DFT results

With HSE06+D3(BJ), we obtain for monoclinic AgGeSeS2 (space group C2/m, monoclinic) a volume of the conventional unit cell of 439.8 Å³, a number of atoms in the cell of 20 and a volume per atom of 21.99 Å³.

Calculations on tetragonal Zn2Hg2PbSe5 (space group I-4m2, tetragonal) with mBEEF yield a volume of the conventional unit cell (20 atoms) of 571.4 Å³.

With r2SCAN, we obtain for hexagonal NbBaO3 (space group P63/mmc, hexagonal) a volume of the conventional unit cell (Z = 4) of 291.2 Å³.

With WC, we obtain for tetragonal SrS2 (space group I4/mmm, tetragonal) a volume of the conventional unit cell of 151.7 Å³ and a number of atoms in the cell of 6.

With r2SCAN, we obtain for tetragonal MnTbSi (space group P4/nmm, tetragonal) a volume of the conventional unit cell (Z = 2) of 116.3 Å³.

Calculations on orthorhombic Co3Hf2Si5 (space group Cmc21, orthorhombic) with r2SCAN yield a volume of the conventional unit cell (40 atoms) of 533.6 Å³ and a volume per atom of 13.34 Å³.

With LDA, we obtain for orthorhombic Ir3Ru (space group Pmmm, orthorhombic) a volume of the conventional unit cell of 54.25 Å³ and a number of formula units Z of 1.

Calculations on YInN2 (space group P-4m2) with LDA yield a volume of the conventional unit cell (Z = 1) of 65.22 Å³.

Calculations on monoclinic Ga3BNP3 (space group Cm, monoclinic) with r2SCAN yield a volume of the conventional unit cell of 247.2 Å³, a number of atoms in the cell of 16 and a volume per atom of 15.45 Å³.

Calculations on AlPS4 (space group P-42c) with r2SCAN+D4 yield a volume of the conventional unit cell of 291.7 Å³, a number of formula units Z of 2 and a volume per atom of 24.31 Å³.

Calculations on monoclinic GaCl (space group C2/m, monoclinic) with HSE06+D3 yield a volume of the conventional unit cell (Z = 4) of 229.6 Å³.

Calculations on hexagonal CdTi2N (space group P63/mmc, hexagonal) with r2SCAN yield a volume of the conventional unit cell of 114.1 Å³ and a number of atoms in the cell of 8.

Calculations on rhombohedral Bi2Ag3K2Cs (space group R-3m, rhombohedral) with PBE yield a volume of the conventional unit cell (hexagonal axes, 24 atoms) of 846.2 Å³.

With WC, we obtain for wolframite-type MgMoO4 (space group P2/c) a volume of the conventional unit cell of 131.5 Å³, a number of atoms in the cell of 12 and a volume per atom of 10.96 Å³.

Calculations on tetragonal Ag3Ti2 (space group P4/nmm, tetragonal) with r2SCAN yield a volume of the conventional unit cell of 169.3 Å³ and a number of formula units Z of 2.

Calculations on olivine FeMnSiO4 with r2SCAN yield a volume of the conventional unit cell of 311.4 Å³ and a number of formula units Z of 4.

With r2SCAN+rVV10+SOC, we obtain for orthorhombic Al2In2N3As (space group Pmm2, orthorhombic) a volume of the conventional unit cell (8 atoms) of 121.8 Å³.

With r2SCAN+D3, we obtain for hexagonal MnLuO3 (space group P63cm, hexagonal) a volume of the conventional unit cell (30 atoms) of 353.1 Å³.

Calculations on monoclinic La6P4SeS (space group C2/m, monoclinic) with HSE06 yield a volume of the conventional unit cell of 655.6 Å³ and a number of formula units Z of 2.

Calculations on triclinic CeTlH2Br8 (space group P-1, triclinic) with r2SCAN+rVV10 yield a volume of the conventional unit cell of 368.9 Å³, a number of atoms in the cell of 12 and a volume per atom of 30.74 Å³.

Calculations on rhombohedral Ga2Pb6Ca3Sr (space group R3m, rhombohedral) with LDA yield a volume of the conventional unit cell (hexagonal axes, 36 atoms) of 1013 Å³ and a volume per atom of 28.14 Å³.

With r2SCAN, we obtain for orthorhombic Ga (space group Immm, orthorhombic) a volume of the conventional unit cell (4 atoms) of 81.16 Å³.

Calculations on hexagonal CdPd3 (space group P63/mmc, hexagonal) with PBEsol yield a volume of the conventional unit cell (Z = 2) of 124.1 Å³.

With LDA, we obtain for rhombohedral ordered Sn0.5Ge0.5Te (space group R-3m, rhombohedral) a volume of the conventional unit cell (hexagonal axes) of 680.4 Å³ and a number of atoms in the cell of 24.